{"compound": "amorphous InGaZnO4", "system": "holes trapped by the film itself", "method": "HSE06", "remark": "this method failed its lab check; a learned potential made the glass", "site-to-site standard deviation of the ε(+2/+1) transition level relative to the valence band maximum [eV]": 0.34, "site-to-site standard deviation of the ε(+1/0) transition level relative to the valence band maximum [eV]": 0.11, "site-to-site standard deviation of the ε(+2/0) transition level relative to the valence band maximum [eV]": 0.18}
{"compound": "WO3 glass", "system": "electrons trapped by the film itself", "method": "HSE06", "remark": "this method failed its lab check; a learned potential made the glass", "site-to-site standard deviation of the ε(0/-1) transition level relative to the valence band maximum [eV]": 0.18, "site-to-site standard deviation of the ε(0/-2) transition level relative to the valence band maximum [eV]": 0.17}
{"compound": "amorphous GeO2", "system": "Hf on Ge's site", "method": "HSE06", "remark": "this method failed its lab check; a learned potential made the glass", "site-to-site standard deviation of the ε(+1/0) transition level relative to the valence band maximum [eV]": 0.29}
{"compound": "Al3NO3 glass", "system": "nickel atom occupying an aluminum site (NiAl)", "method": "HSE06", "remark": "this method failed its lab check in oxides; a learned potential made the glass; the carrier often lies away from the defect", "site-to-site standard deviation of the ε(+1/0) transition level relative to the valence band maximum [eV]": 0.51}
{"compound": "SiN1.333 glass", "system": "phosphorus atom occupying a silicon site (PSi)", "method": "HSE06", "remark": "this method failed its lab check in oxides; a learned potential made the glass", "site-to-site standard deviation of the ε(0/-1) transition level relative to the valence band maximum [eV]": 0.65, "site-to-site standard deviation of the ε(+1/-1) transition level relative to the valence band maximum [eV]": 0.40}
{"compound": "amorphous Si2N2O", "system": "Te on Si's site", "method": "HSE06", "remark": "this method failed its lab check in oxides; a learned potential made the glass; often metastable", "site-to-site standard deviation of the ε(+2/+1) transition level relative to the valence band maximum [eV]": 0.75, "site-to-site standard deviation of the ε(+2/0) transition level relative to the valence band maximum [eV]": 0.42}
{"compound": "La2O3 glass", "system": "oxygen self-interstitial (O(i))", "method": "HSE06", "remark": "this method failed its lab check; a learned potential made the glass", "site-to-site standard deviation of the ε(+1/0) transition level relative to the valence band maximum [eV]": 0.21, "site-to-site standard deviation of the ε(0/-1) transition level relative to the valence band maximum [eV]": 0.20, "site-to-site standard deviation of the ε(-1/-2) transition level relative to the valence band maximum [eV]": 0.17, "site-to-site standard deviation of the ε(0/-2) transition level relative to the valence band maximum [eV]": 0.06}